When La8NiGa2 in C2/m is calculated with r2SCAN meta-GGA, the absorption of a small sphere in water (400 to 700 nm) is 14 μm²/μm³ and the absorption of a small sphere in water (700 to 1350 nm) is 3.8 μm²/μm³.
When CmHBr2 in P63/mmc is calculated with r2SCAN+rVV10, the mean on site force constant (Cm) is 170 N/m, the mean on site force constant (H) is 64 N/m and the mean on site force constant (Br) is 72 N/m.
When K2AuH5 in I4mm is calculated with r2SCAN meta-GGA, the density is 3.379 g/cm³, the mean distance to the nearest neighbour is 1.972 Å, the lattice constant a is 5.676 Å, the lattice constant c is 8.548 Å and the mean distance from the K site to its 10 nearest neighbours is 2.933 Å.
We ran r2SCAN meta-GGA on Na3GaS3 in P21/c and found that its mean Bader basin volume (Na) is 10.0 Å³, its mean Bader basin volume (Ga) is 12.5 Å³ and its mean Bader basin volume (S) is 37.6 Å³.
When rock-salt NbC in Fm-3m (+2.25% uniaxial strain along [111]) is calculated with MEAM (force field), the lowest optical phonon at the zone centre (negative if imaginary) is 505.1 cm⁻¹.
When CsAuCl4 in C2/c is calculated with r2SCAN + spin-orbit coupling, the undoped conductivity over relaxation time (second, 900 K) is 4.9e-05 ×10¹⁸ per Ω m s and the undoped conductivity over relaxation time (third, 900 K) is 1.8e-05 ×10¹⁸ per Ω m s.
We ran r2SCAN+U on LiW6CCl18 in P1 and found that its elastic constant (C11) is 21.7 GPa, its elastic constant (C12) is 4.6 GPa, its elastic constant (C13) is 6.9 GPa, its elastic constant (C22) is 20.0 GPa, its elastic constant (C23) is 6.1 GPa and its elastic constant (C33) is 35.5 GPa.
We ran r2SCAN meta-GGA on HfNbSb in Pnma and found that its absorption of a small sphere in water (400 to 700 nm) is 14 μm²/μm³ and its absorption of a small sphere in water (700 to 1350 nm) is 5.1 μm²/μm³.
We ran r2SCAN meta-GGA on BaCuV2O7 in Pnma (T/K = 600) and found that its lattice thermal conductivity within one 100 nm grain (a) is 0.87 W/(m K), its lattice thermal conductivity within one 100 nm grain (b) is 2.0 W/(m K) and its lattice thermal conductivity within one 100 nm grain (c) is 1.6 W/(m K).
We ran r2SCAN meta-GGA on amorphous Fe71Ni16B13 (remark: a learned potential made the glass) and found that its density is 7.65 g/cm³.
We ran r2SCAN+rVV10 on InAsS4 in I-4 (at 300 K) and found that its lattice thermal conductivity is 2.6 W/(m K), its isotopically pure lattice thermal conductivity is 2.6 W/(m K), its lattice thermal conductivity in 100 nm grains is 1.8 W/(m K), its lattice thermal diffusivity is 1.8 mm²/s, its isochoric heat capacity is 1.46 MJ/(m³ K) and its heat capacity weighted anharmonic linewidth percent of frequency is 1.3.
When HfZr5O6 in P-62m is calculated with r2SCAN meta-GGA, the formation energy is -2.90 eV/atom.